crystal & symmetry & method & VBM splitting between the two spin channels [eV] & CBM splitting between the two spin channels [eV] & quasi-particle pole strength at the valence band top & Z factor at the conduction band edge \\
\hline
GaV3O8 & Cm & GW (G0W0 from r2SCAN) & 2.66 & 0.30 & 0.65 & 0.65 \\
AuCuF$_6$ & R$\bar{3}$ & GW (G0W0 from HSE06) & 1.66 & 1.03 & 0.68 & 0.60 \\